[r2SCAN+rVV10] hexagonal TlGaSeTe in P-6m2, no. 187: unit cell volume = 245.7 Å³, number of atoms in the cell = 8
[DFT (LDA)] rhombohedral ordered Zr0.75Ti0.25N in R-3m, no. 166: conventional cell volume (hexagonal axes) = 265.0 Å³, number of atoms in the cell = 24, volume per atom = 11.04 Å³
[DFT-PBEsol] hexagonal Eu9MgB20O41S2 in P63/m, no. 176: cell volume (Z = 2) = 1467 Å³
[DFT-r2SCAN] orthorhombic Zn2Cd2STe3 in Cmm2, no. 35: unit-cell volume = 467.6 Å³, number of formula units Z = 2
[DFT-PBEsol] SnGeO4 in P21/c: unit cell volume (12 atoms) = 118.6 Å³, volume per atom = 9.886 Å³
[DFT-PBEsol] tetragonal Mn8Al in I4/mmm, no. 139: unit cell volume (18 atoms) = 194.7 Å³
[DFT-PBEsol] monoclinic ScAl2B5N8 in Cm, no. 8: cell volume V = 251.4 Å³, number of atoms in the cell = 32
[DFT-r2SCAN] tetragonal Y2AlO4 in I4/mmm, no. 139: volume of the conventional unit cell = 158.2 Å³, number of atoms in the cell = 14, volume per atom = 11.30 Å³
[SevenNet-0+D3(BJ) (machine-learned potential)] rhombohedral ScAl2GaO6 in R3, no. 146: volume of the conventional unit cell (hexagonal axes) = 286.8 Å³, number of atoms in the cell = 30, volume per atom = 9.560 Å³
[PET-OMat-S (machine-learned potential)] BaSrSn in P4/nmm: unit cell volume (Z = 2) = 260.0 Å³, volume per atom = 43.33 Å³
[GFN1-xTB (tight binding)] trigonal W3ReS4Se4 in P3m1, no. 156 (remark: doubtful: it relaxed to a cell whose proportions differ from the given one's by over 8%): unit cell volume = 215.9 Å³, number of formula units Z = 1
[DFT-PBEsol] monoclinic Ti5Cr3C2N2 in C2, no. 5: cell volume V = 275.7 Å³, number of atoms in the cell = 24, volume per atom = 11.49 Å³
[DFT-r2SCAN] hexagonal LaNi2Rh3 in P6/mmm, no. 191: conventional cell volume = 96.24 Å³, number of atoms in the cell = 6
[DFT-HSE06] monoclinic Ca2TaVO6 in P21/c, no. 14: unit cell volume = 232.6 Å³, number of atoms in the cell = 20
[DFT-PBEsol] Zn6S3SeTe2 in Pmm2: unit-cell volume = 269.7 Å³, number of atoms in the cell = 12, volume per atom = 22.47 Å³
[DFT-PBEsol] cubic CaPb3 in Pm-3m, no. 221: unit cell volume (Z = 1) = 115.2 Å³, volume per atom = 28.81 Å³
[DFT-PBE] tetragonal YCd4PO4 in P4/mmm, no. 123: conventional cell volume = 169.3 Å³, number of atoms in the cell = 10
[r2SCAN+D3(BJ)] monoclinic C3HClTe3 in P21/c, no. 14: volume of the conventional unit cell = 735.4 Å³, number of formula units Z = 4
[DFT-r2SCAN] L12 TiPt3 in Pm-3m: unit-cell volume = 60.28 Å³, number of formula units Z = 1
[DFT-r2SCAN] Lu4CS3 in I4/mmm: volume of the unit cell = 294.8 Å³, number of atoms in the cell = 16
[DFT-HSE06] rhombohedral ZnAl2GeO6 in R3, no. 146: unit cell volume (hexagonal axes) = 273.0 Å³, number of formula units Z = 3, volume per atom = 9.102 Å³
[DFT-PBEsol] rhombohedral RuTi in R-3m, no. 166: conventional cell volume (hexagonal axes, Z = 3) = 84.65 Å³, volume per atom = 14.11 Å³
[DFT-r2SCAN] MoMnSi in P-62m: unit cell volume = 121.6 Å³, number of formula units Z = 3
[DFT-PBE] rhombohedral LiBiS3 in R-3c, no. 167: unit cell volume (hexagonal axes, 30 atoms) = 694.7 Å³, volume per atom = 23.16 Å³